[r2SCAN+rVV10] CsTl2ZrBr8 [P2/m]: mean atoms-in-molecules (AIM) basin volume for Cs = 39.1 Å3, mean atoms-in-molecules (AIM) basin volume for Tl = 29.4 Å3, mean atoms-in-molecules (AIM) basin volume for Zr = 12.6 Å3, mean atoms-in-molecules (AIM) basin volume for Br = 35.6 Å3